Calculated properties

Compound  Space group  System  Method  Surface EA [eV]
cubic BaF2  Fm-3m  (111) surface, ending in F over Ba, from the bulk band edges  DFT-r2SCAN  0.5